Crystal; Space group; Method; Result
Be2LiZnAl2; Pm; DFT (PBE); "unit cell volume 177.8 Å³; number of atoms in the cell 12"
tetragonal BeHg3Te4; I-42m; DFT (r2SCAN); unit cell volume (Z = 2) 507.5 Å³
tetragonal MgY2Se4; I-4; PET-OMat-S+D3(BJ) (machine-learned potential); unit cell volume (14 atoms) 439.4 Å³
rock-salt CsH; Fm-3m; DFT (PBEsol); "unit cell volume (Z = 4) 245.3 Å³; volume per atom 30.66 Å³"
orthorhombic LaLuAl2O6; Pmn2_1; r2SCAN+rVV10; "unit cell volume 208.4 Å³; number of atoms in the cell 20"
orthorhombic Sc2HfS4; Cmmm; r2SCAN+rVV10; "unit cell volume 272.7 Å³; number of atoms in the cell 14"
tetragonal Mn2FeGe; P4/mmm; DFT (PBEsol); "unit cell volume 46.55 Å³; number of formula units Z 1; volume per atom 11.64 Å³"
rhombohedral Ni2Cu3; R-3m; DFT (PBEsol); "unit cell volume (hexagonal axes) 162.9 Å³; number of atoms in the cell 15"